Ba₂Nb₅O₁₅Sr in P4/mbm, No. 127; r2SCAN meta-GGA; energy above hull: 0.0 meV/atom; cohesive energy: 6.64 eV/atom; states at Fermi level: 0.11 per eV per atom; unenhanced Sommerfeld coefficient: 6.2 mJ/(mol K²); density: 5.63 g/cm³
Ba3CaNi in Pm-3m; r2SCAN meta-GGA; energy above hull: 105 meV/atom; cohesive energy: 2.51 eV/atom; states at Fermi level: 0.68 per eV per atom; unenhanced Sommerfeld coefficient: 7.95 mJ/(mol K²); density: 3.55 g/cm³
ordered Zr₀.₅Ti₀.₅Si in Amm2, No. 38; PBEsol+DMFT; electronic heat capacity coefficient γ: 1.616 mJ/(mol K²)
LaY3Ni2 in C2/m; r2SCAN meta-GGA; energy above hull: 41 meV/atom; cohesive energy: 4.48 eV/atom; states at Fermi level: 0.90 per eV per atom; unenhanced Sommerfeld coefficient: 12.72 mJ/(mol K²); density: 5.52 g/cm³
Fe₂O₅Te in P2₁/c, No. 14; r2SCAN+U; vibrational entropy (50 K): 8.8 J/(mol K); vibrational entropy (100 K): 35.2 J/(mol K); vibrational entropy (200 K): 99.2 J/(mol K); vibrational entropy (298 K): 154.4 J/(mol K); vibrational entropy (600 K): 275.2 J/(mol K); vibrational entropy (1000 K): 372.8 J/(mol K)
NbZr₂ in P4/nmm, No. 129, (0 0 1)-oriented surface, thickness t = 11.3 Å; PBEsol+DMFT; electronic heat capacity coefficient γ: 10.941 mJ/(mol K²)
Al₃Ge₂La₂LuNi in Amm2, No. 38, uniaxial strain ∥ [010]: +2%; PBEsol+DMFT; electronic heat capacity coefficient γ: 10.917 mJ/(mol K²)
BeSiSr in P6₃/mmc, No. 194; r2SCAN, quasi-harmonic to first order, at constant pressure, with the electrons' part, if any; heat capacity at constant pressure at 300 K by r2SCAN: 66.0 J/(mol K)